First-principles data

Cd4TeSeS2 (I-42m), Pr on Cd's site
functional: HSE06
remark: 4f levels left out
charge-state transition level (+1/0) referenced to the VBM: 1.57 eV
charge-state transition level (+1/0) under the CBM: 0.02 eV

wurtzite gallium mononitride, Cd–F complex (CdGa–FN)
functional: HSE06
charge-state transition level (+1/-1) referenced to the VBM: 3.08 eV
charge-state transition level (+1/-1) under the CBM: 0.12 eV

LaY3O6 (C2), Mg on La's site, site 2a at 0 0 0
functional: HSE06
charge-state transition level (+1/-1) referenced to the VBM: 1.04 eV
charge-state transition level (+1/-1) under the CBM: 4.15 eV

orthorhombic Bi₂O₇Sr₂ (Imma, orthorhombic), interstitial Bi (Biᵢ)
functional: r²SCAN with HSE06 band edges
remark: further charges may be stable
charge-state transition level (+5/+4) referenced to the VBM: 0.83 eV
charge-state transition level (+5/+4) under the CBM: 0.84 eV
charge-state transition level (+4/+3) referenced to the VBM: 1.00 eV
charge-state transition level (+4/+3) under the CBM: 0.67 eV
charge-state transition level (+3/+2) referenced to the VBM: 1.20 eV
charge-state transition level (+3/+2) under the CBM: 0.47 eV

monoclinic Hf₂S₆Te (C2/m, monoclinic), interstitial Hf (Hfᵢ)
functional: r²SCAN+rVV10 with HSE06 band edges
remark: further charges may be stable
charge-state transition level (+4/+3) referenced to the VBM: 1.64 eV
charge-state transition level (+4/+3) under the CBM: 0.11 eV
charge-state transition level (+3/+2) referenced to the VBM: 1.69 eV
charge-state transition level (+3/+2) under the CBM: 0.06 eV
charge-state transition level (+2/+1) referenced to the VBM: 1.73 eV
charge-state transition level (+2/+1) under the CBM: 0.03 eV

monoclinic BiRuSe (P2₁/c, monoclinic), O on the Se site (OSe)
functional: HSE06
remark: further charges may be stable
charge-state transition level (+2/+1) referenced to the VBM: 0.09 eV
charge-state transition level (+2/+1) under the CBM: 0.86 eV
charge-state transition level (+1/0) referenced to the VBM: 0.23 eV
charge-state transition level (+1/0) under the CBM: 0.72 eV

c-Zr3N4 (I-43d), P on N's site
functional: HSE06
charge-state transition level (+2/0) referenced to the VBM: 0.61 eV
charge-state transition level (+2/0) under the CBM: 0.95 eV

HfZrO4 (Pc), Ta on Hf's site next to Y on Zr's site, an ordered alloy
functional: r2SCAN
charge-state transition level (+1/0) referenced to the VBM: -0.08 eV
charge-state transition level (0/-1) referenced to the VBM: 4.05 eV

orthorhombic cesium tetrafluoroantimonate (Pbam, orthorhombic), Sb-on-Cs antisite defect (SbCs)
functional: HSE06
remark: From another starting structure this defect rearranged the whole cell, so a lower form exists, its energies are upper limits, and its levels may be wrong
charge-state transition level (-1/-2) referenced to the VBM: 3.94 eV
charge-state transition level (-1/-2) under the CBM: 1.90 eV
charge-state transition level (-2/-4) referenced to the VBM: 3.95 eV
charge-state transition level (-2/-4) under the CBM: 1.89 eV

orthorhombic N₄Sr₃W (Pmn2₁, orthorhombic), N-on-W antisite defect (NW)
functional: HSE06
charge-state transition level (+2/+1) referenced to the VBM: 1.68 eV
charge-state transition level (+2/+1) under the CBM: 1.45 eV

defect chalcopyrite zinc aluminum selenide, Li on the Zn site (LiZn)
functional: DD-RSH-CAM
remark: further charges may be stable
charge-state transition level (0/-1) referenced to the VBM: 0.70 eV
charge-state transition level (0/-1) under the CBM: 3.21 eV

4H-carborundum, Cl–P complex (ClC–PSi)
functional: r2SCAN
remark: Cl_C–P_Si(+4) may not be converged
charge-state transition level (+4/+3) referenced to the VBM: -0.23 eV

orthorhombic indium titanate (Pnma, orthorhombic), Nb on the Ti site (NbTi)
functional: DD-RSH-CAM
charge-state transition level (+1/0) referenced to the VBM: 4.51 eV
charge-state transition level (+1/0) under the CBM: 0.00 eV

monoclinic ordered ZnSiAs₁.₅P₀.₅ (C2, monoclinic), Si-on-Zn antisite defect (SiZn)
functional: r²SCAN with HSE06 band edges
charge-state transition level (+2/+1) referenced to the VBM: 1.14 eV
charge-state transition level (+2/+1) under the CBM: 0.65 eV
charge-state transition level (+1/0) referenced to the VBM: 1.42 eV
charge-state transition level (+1/0) under the CBM: 0.37 eV

β-trisilicon tetranitride (P6₃/m, hexagonal), As interstitial defect (Asᵢ)
functional: HSE06
remark: further charges may be stable
charge-state transition level (+3/+2) referenced to the VBM: 0.02 eV
charge-state transition level (+3/+2) under the CBM: 5.75 eV
charge-state transition level (+2/+1) referenced to the VBM: 1.68 eV
charge-state transition level (+2/+1) under the CBM: 4.08 eV
charge-state transition level (+1/0) referenced to the VBM: 2.75 eV
charge-state transition level (+1/0) under the CBM: 3.02 eV

Ag2TeS3 (Cc), interstitial H
functional: r²SCAN with HSE06 band edges
remark: further charges may be stable
charge-state transition level (+1/-1) referenced to the VBM: 1.36 eV
charge-state transition level (+1/-1) under the CBM: 0.92 eV

scheelite zirconium orthogermanate, Al on the Ge site (AlGe)
functional: r²SCAN with HSE06 band edges
charge-state transition level (0/-1) referenced to the VBM: 1.05 eV
charge-state transition level (0/-1) under the CBM: 4.72 eV

trigonal tungsten sulfide selenide (P3̄m1, trigonal), F on the S site (FS)
functional: HSE06
charge-state transition level (+1/0) referenced to the VBM: 0.60 eV
charge-state transition level (+1/0) under the CBM: 0.79 eV

w-boron nitride (P6₃mc, hexagonal), O on the N site (ON)
functional: r²SCAN with HSE06 band edges
charge-state transition level (+1/-1) referenced to the VBM: 5.29 eV
charge-state transition level (+1/-1) under the CBM: 1.24 eV

AgZnPO4 (P21), Zn vacancy, site 2a at 0.48 0.69 0.17
functional: HSE06
remark: further charges may be stable
charge-state transition level (-1/-2) referenced to the VBM: 1.62 eV
charge-state transition level (-1/-2) under the CBM: 2.27 eV

monoclinic Au₂F₈Zn (P2₁/c, monoclinic), Au-on-Zn antisite defect (AuZn)
functional: HSE06
charge-state transition level (+1/0) referenced to the VBM: 1.02 eV
charge-state transition level (+1/0) under the CBM: 2.90 eV
charge-state transition level (0/-1) referenced to the VBM: 3.67 eV
charge-state transition level (0/-1) under the CBM: 0.25 eV

monoclinic Bi₃In₅S₁₂ (C2/m, monoclinic), Pr on the Bi site (PrBi), lattice site 4i, frac. coords [0.32, 0, 0.77]
functional: HSE06
remark: 4f levels left out
charge-state transition level (+2/0) referenced to the VBM: 0.72 eV
charge-state transition level (+2/0) under the CBM: 1.37 eV

Ba2P2Se6 (P21/c), P vacancy
functional: HSE06
charge-state transition level (+1/-1) referenced to the VBM: 1.76 eV
charge-state transition level (+1/-1) under the CBM: 1.37 eV

tetragonal ordered Hf₀.₅Ti₀.₅O₂ (I4₁/a, tetragonal), O-site vacancy (VO)
functional: DD-RSH-CAM
remark: further charges may be stable
charge-state transition level (+2/+1) referenced to the VBM: 3.97 eV
charge-state transition level (+2/+1) under the CBM: 1.99 eV
charge-state transition level (+1/0) referenced to the VBM: 4.77 eV
charge-state transition level (+1/0) under the CBM: 1.19 eV

amorphous Ga₄₀O₆₀, Mo on the Ga site (MoGa), mean of the individual site values
functional: HSE06
remark: this method failed its lab check; a learned potential made the glass; often metastable
charge-state transition level (0/-1) referenced to the VBM: 4.76 eV
charge-state transition level (0/-1) under the CBM: -1.01 eV

monoclinic O₄SnTi (Cm, monoclinic), Al on the Ti site (AlTi), 2a position with (x, y, z) = (0, 0, 0)
functional: r²SCAN with HSE06 band edges
charge-state transition level (0/-1) referenced to the VBM: 0.78 eV
charge-state transition level (0/-1) under the CBM: 2.89 eV

orthorhombic digallium pentatelluride (Cmc2₁, orthorhombic), F on the Te site (FTe), 4a position with (x, y, z) = (0, 0.14, 0.57)
functional: r²SCAN+rVV10 with HSE06 band edges
charge-state transition level (+1/-1) referenced to the VBM: 0.73 eV
charge-state transition level (+1/-1) under the CBM: 0.51 eV

monoclinic GeS₇Sb₄ (P2₁/m, monoclinic), Ge-site vacancy (VGe)
functional: HSE06
charge-state transition level (+2/-2) referenced to the VBM: 0.65 eV
charge-state transition level (+2/-2) under the CBM: 0.98 eV

rhombohedral ordered Ba₀.₅Sr₀.₅O (R3̄m, rhombohedral), K on the Ba site (KBa)
functional: r²SCAN with HSE06 band edges
remark: further charges may be stable
charge-state transition level (0/-1) referenced to the VBM: 0.66 eV
charge-state transition level (0/-1) under the CBM: 3.34 eV

cubic yttrium(III) oxide (Ia3̄, cubic), Hf–N complex (HfY–NO)
functional: PBE0
charge-state transition level (+3/+1) referenced to the VBM: 1.81 eV
charge-state transition level (+1/0) referenced to the VBM: 2.44 eV
charge-state transition level (0/-1) referenced to the VBM: 5.83 eV

akimotoite (magnesium metasilicate), O-site vacancy (VO)
functional: DD-RSH-CAM
charge-state transition level (+2/+1) referenced to the VBM: 5.54 eV
charge-state transition level (+2/+1) under the CBM: 4.66 eV
charge-state transition level (+1/0) referenced to the VBM: 5.77 eV
charge-state transition level (+1/0) under the CBM: 4.44 eV
charge-state transition level (0/-1) referenced to the VBM: 9.02 eV
charge-state transition level (0/-1) under the CBM: 1.18 eV

zinc-blende Si₀.₅Ge₀.₅ (F4̄3m, cubic), germanium divacancy (VGe–VGe), alloy with ordered site occupancy
functional: HSE06
remark: v_Ge–v_Ge(+1) can rearrange into a lower defect; v_Ge–v_Ge(0) can rearrange into a lower defect; at or just beyond a band edge in HSE06
charge-state transition level (+1/0) referenced to the VBM: -0.02 eV
charge-state transition level (+1/0) under the CBM: 1.11 eV